With AM05, we obtain for a Pt_Li center in LiCs2PO4 [Cmc21, orthorhombic] (site fraction 1/4) (remark: doubtful: it includes the strain energy of another functional's geometry) a substitution energy E_sub of 6.1 eV. With MACE-MPA-0+D3(BJ) (machine-learned potential), we obtain for a Pb_Ge center in Sc2GeSe4 [I41/amd, tetragonal] (site fraction 1/4) a substitution energy E_sub of -0.2 eV. Calculations on an In_Al center in β-TiAl2O5 (site fraction 1/12) with r2SCAN+rVV10 (remark: doubtful: the cell isn't fully relaxed) yield a substitution energy E_sub of 4.6 eV. With MS-B86bl, we obtain for a Sn_Pd center in CsCl-type InPd (site fraction 1/16) (remark: doubtful: it includes the strain energy of another functional's geometry) a substitution energy E_sub of 2.4 eV.